SrSnTe2 [R-3m] by HSE => formation energy -1.06 eV per atom
tetragonal Nb₂Si₃Sb [P4mm, No. 99] by GGA-PBEsol => density 6.54 g/cm³, energy above competing phases 73 meV/atom, states at Fermi level 0.25 per eV per atom